DFT results

Compound & Symmetry & System & Functional & Remark & Result \\
\hline
Ho$_4$NiGa$_{12}$ & Im-3m & - & DFT-r2SCAN & - & C$_{abs}$/V of a small sphere in water (400–700 nm) 10 μm²/μm³; C$_{abs}$/V of a small sphere in water (700–1350 nm) 3.4 μm²/μm³ \\
La$_3$CuGeSe$_7$ & P6$_3$ & 300 K & r²SCAN+rVV10 & - & lattice thermal conductivity 1.8 W/m·K; lattice thermal conductivity κ$_l$ in the absence of isotopic disorder 1.8 W/m·K; lattice thermal conductivity including grain-boundary scattering (100 nm grains) 1.2 W/m·K; lattice thermal diffusivity α$_L$ 1.1 mm²/s; heat capacity at constant volume (C$_v$) 1.56 MJ/(m³ K); anharmonic linewidth/frequency (heat-capacity-weighted, %) 2.0 \\
Sc$_6$AlN$_7$ & I4/mmm & at 4.5 GPa & DFT-r2SCAN & - & volume 10.9 A^3/atom \\
Cs$_3$K$_3$MnCl$_8$ & R-3m & - & DFT-HSE06 & - & calculated E$_g$ 4.85 eV \\
YbRh$_2$Si$_2$ & I4/mmm & - & DFT-r2SCAN & - & net magnetization 0.05 μB/atom \\
K$_2$Hg$_3$Cd$_3$PoTe$_6$ & P-6 & - & r²SCAN+rVV10 & - & formation energy per atom -0.48 eV/atom \\
Fe5Ni6Ge & Immm & - & DFT-r2SCAN & - & spontaneous magnetization 1.54 T; spin polarization at the Fermi level -42 % \\
La$_6$Pt$_3$Te & P2$_1$/m & - & DFT-r2SCAN & - & electronic DOS at the Fermi energy 0.93 per eV per atom \\
HgInNpI6 & P312 & - & r²SCAN+U & - & Np magnetic moment 3.86 μB \\
ScVIr6 & P4/mmm & - & DFT (LDA) & doubtful: it includes the strain energy of another functional's geometry & formation energy per atom -0.57 eV/atom \\
Zr5Te & Cmmm & at 8 GPa & DFT-r2SCAN & - & near-Fermi-level density of states (DOS, window half-width ≈ 0.2 eV) 1.090 states/eV per atom \\
Rb8SeSTe2 & P2/m & - & r²SCAN+rVV10 & - & electron effective mass m* 0.32 m_0 \\
KLiO & Cmce & - & DFT-r2SCAN & - & ion-clamped dielectric constant 2.84; lattice contribution to the permittivity ε$_{latt}$ 6.45; refractive index (RI) 1.68; birefringence Δn 0.102; sub-bandgap reflectance 0.065; α$_{el}$ 3.95 Å³ per formula unit \\
Sc$_2$Ni$_9$Cu & P4/mmm & - & r²SCAN + spin-orbit coupling & - & spin contribution to the magnetization 0.26 T \\
TbYCu2O4 & P-3m1 & - & DFT-r2SCAN & - & electron effective mass m* 0.80 m_0 \\
Cu2CdGeTe2S2 & C2 & holes & HSE06 + spin-orbit coupling & - & thermopower at 600 K for a doping level of 1e+18 cm⁻³ 560 μV/K; thermopower at 600 K for a doping level of 1e+19 cm⁻³ 367 μV/K; thermopower at 600 K for a doping level of 1e+20 cm⁻³ 206 μV/K; thermopower at 600 K for a doping level of 1e+21 cm⁻³ 103 μV/K \\
CsSnI$_2$Br & Pmmm & P21/m symmetry prior to optimization & optB86b-vdW & doubtful: it includes the strain energy of another functional's geometry & relative energy vs. the Pmmm polymorph 0.020 meV per atom \\
ScP3O9 & Cc & - & DFT-r2SCAN & - & second-order elastic constant C$_{11}$ 117 GPa; second-order elastic constant C$_{12}$ 27.9 GPa; second-order elastic constant C$_{13}$ 13.7 GPa; second-order elastic constant C$_{22}$ 101 GPa; second-order elastic constant C$_{23}$ 30.7 GPa; second-order elastic constant C$_{33}$ 76.2 GPa \\
HfPdGe & P2$_1$/m & - & DFT-HSE06 & - & calculated E$_g$ 0.00 eV \\
Ba$_3$MnSb$_2$O$_9$ & P-3m1 & 300 K & r²SCAN+U & - & a-axis κ$_{ph}$ within one 100 nm crystallite 3.4 W/m·K; single-grain lattice thermal conductivity κ$_l$ (b axis, 100 nm grain) 3.4 W/m·K; c-axis lattice thermal conductivity of a single 100 nm grain 2.8 W/m·K \\
Sc$_2$FeRuIn$_2$ & Amm2 & +2.4% strain applied along the [100] axis & DFT-r2SCAN & without LO-TO splitting & ω$_{max}$(Γ) 282 cm^-1 \\
ZnBeSe2 & P3m1 & - & DFT-r2SCAN & - & second-order elastic constant C$_{11}$ 121 GPa; second-order elastic constant C$_{12}$ 46.8 GPa; second-order elastic constant C$_{13}$ 35.4 GPa; second-order elastic constant C$_{33}$ 160 GPa; second-order elastic constant C$_{44}$ 32.9 GPa; second-order elastic constant C$_{14}$ 2.4 GPa \\
LaPdGaSn & R3m & - & PET-OMAD-S (machine-learned potential) & - & B$_0$ 76 GPa \\
Sc$_2$Pd$_3$In & P-3m1 & - & DFT-r2SCAN & - & C$_{abs}$/V of a small sphere in water (400–700 nm) 25 μm²/μm³; C$_{abs}$/V of a small sphere in water (700–1350 nm) 6.0 μm²/μm³ \\